AcNiC2 (P41); r²SCAN; total magnetic moment: 0.00 μB per formula unit
CoMnSe2 (I-42d); HSEsol; total magnetic moment: 2.0 μB per formula unit
full-Heusler FeCo2Ge; LDA; total magnetic moment: 5.32 μB per formula unit
BaPu2Se4 (Cmcm); r2SCAN+rVV10; total magnetic moment: 5.00 μB per formula unit
cobalt manganite (P1); r2SCAN+U; total magnetic moment: 0.00 μB per formula unit
Sc3AlCrN5 (Cm); r²SCAN; total magnetic moment: 0.00 μB per formula unit
AlS4 (I41/amd); r²SCAN; total magnetic moment: 0.00 μB per formula unit
Ba8La15RhO32 (R-3m); HSE06; total magnetic moment: 0.00 μB per formula unit
Sc3RhB2 (Pbcm); GGA-PBEsol; total magnetic moment: 0.00 μB per formula unit
CdSnSbP (Cc); HSE06; total magnetic moment: 0.00 μB per formula unit
RbTlPbTe3 (Cmcm); r2SCAN+rVV10; total magnetic moment: 0.00 μB per formula unit
rhombohedral europium oxide fluoride; r²SCAN; total magnetic moment: 0.00 μB per formula unit
Sc2WC2 (C2/c); GGA-PBEsol; total magnetic moment: 0.00 μB per formula unit
Sr2SeBr2F (Ibam); r2SCAN+rVV10; total magnetic moment: 0.10 μB per formula unit
HfRhGe (P-62m); r²SCAN; total magnetic moment: 0.00 μB per formula unit
double perovskite tricalcium tellurate; GGA-PBEsol; total magnetic moment: 0.00 μB per formula unit
BaBi3 (Pm-3m); r2SCAN+rVV10; total magnetic moment: 0.00 μB per formula unit
LuCdIn2 (P4/mmm); r²SCAN; total magnetic moment: 0.00 μB per formula unit
MgVMo3N6 (P6322); r²SCAN (remark: the magnetic order is undecided); total magnetic moment: 0.00 μB per formula unit
Co2Cu (I4/mcm); SCAN (remark: another spin order may be lower); total magnetic moment: 3.7 μB per formula unit
La3P2 (Immm); r2SCAN+rVV10 (remark: the magnetic order is undecided); total magnetic moment: 0.29 μB per formula unit
CaVO3 (Cmcm); vdW-DF (remark: another spin order may be lower); total magnetic moment: 1.0 μB per formula unit
Mg7Hg7ZnMoSe8S8 (Pm); r2SCAN+rVV10; total magnetic moment: 0.00 μB per formula unit
LiTi2O4 (Imm2); r²SCAN; total magnetic moment: 0.00 μB per formula unit
Li8CoN3 (C2/m); r²SCAN; total magnetic moment: 0.00 μB per formula unit
goethite (HFeO2) (Pnma); r²SCAN; total magnetic moment: 0.00 μB per formula unit
Pt4Zn3Ga (I4/mmm); r²SCAN; total magnetic moment: 0.00 μB per formula unit
Fe3Pd4 (I4/mmm); r²SCAN; total magnetic moment: 10.8 μB per formula unit
K2ZnAc2S5 (P3m1); r2SCAN+rVV10; total magnetic moment: 0.00 μB per formula unit
Zn29SiTe24S6 (P1); HSEsol; total magnetic moment: 0.00 μB per formula unit
Ga3Nb12SbO36 (Cm); r2SCANh; total magnetic moment: 0.00 μB per formula unit
MgMo2N4 (P63/mmc); r²SCAN; total magnetic moment: 0.00 μB per formula unit